{"compound": "Mg₃W₂O₁₀", "space_group": "C2/c, #15", "method": "r2SCAN+U", "volume of the unit cell [Å³]": 675.0, "number of formula units Z": 4}
{"compound": "BeZn3Se3Te", "space_group": "P3m1", "method": "DFT (PBEsol)", "volume of the unit cell (Z = 1) [Å³]": 178.8}
{"compound": "CdBi₂", "space_group": "P3̄m1, #164", "method": "PBEsol+D3", "volume of the unit cell (3 atoms) [Å³]": 87.01}
{"compound": "Ca2AgAlTe4", "space_group": "I-42m", "method": "r2SCAN+rVV10", "volume of the unit cell [Å³]": 588.2, "number of atoms in the cell": 16}
{"compound": "TaSn", "space_group": "I4/mmm, #139", "method": "DFT (PBEsol)", "volume of the unit cell (8 atoms) [Å³]": 176.4}
{"compound": "Ba₂Ca₃Au₂", "space_group": "C2/m, #12", "method": "r2SCAN meta-GGA", "volume of the unit cell (14 atoms) [Å³]": 517.9, "volume per atom [Å³]": 36.99}
{"compound": "Ru2Ir3B3", "space_group": "P63/mmc", "method": "r2SCAN meta-GGA", "volume of the unit cell [Å³]": 180.3, "number of formula units Z": 2}
{"compound": "AlAsSe", "space_group": "P2₁/m, #11", "method": "r2SCAN+D3(BJ)", "volume of the unit cell (6 atoms) [Å³]": 158.2}
{"compound": "CuGeSb", "space_group": "P2₁3, #198", "method": "r2SCAN meta-GGA", "volume of the unit cell (12 atoms) [Å³]": 234.7}
{"compound": "Sc₄NbC₄Br", "space_group": "R3̄m, #166", "method": "r2SCAN meta-GGA", "volume of the unit cell (hexagonal axes) [Å³]": 419.7, "number of formula units Z": 3}
{"compound": "W", "space_group": "Im-3m", "method": "DFT-LDA", "volume of the unit cell [Å³]": 30.82, "number of atoms in the cell": 2}
{"compound": "CsRb₂Au₃Bi₂", "space_group": "R3̄m, #166", "method": "r2SCAN meta-GGA", "volume of the unit cell (hexagonal axes, 24 atoms) [Å³]": 852.2}
{"compound": "Ag₂SbTe₂Se", "space_group": "Cmc2₁, #36", "method": "PET-OMat-S (machine-learned potential)", "volume of the unit cell (24 atoms) [Å³]": 790.1}
{"compound": "GeSe₃", "space_group": "Pbcm, #57", "method": "HSE06+D3", "volume of the unit cell (16 atoms) [Å³]": 426.7}
{"compound": "In2GaAlO4", "space_group": "P-3m1", "method": "MACE-MPA-0 (machine-learned potential)", "volume of the unit cell [Å³]": 103.8, "number of atoms in the cell": 8, "volume per atom [Å³]": 12.97}
{"compound": "RbC4O2N2H3S", "space_group": "C2/m", "method": "r2SCAN meta-GGA", "volume of the unit cell (Z = 4) [Å³]": 675.0, "volume per atom [Å³]": 12.98}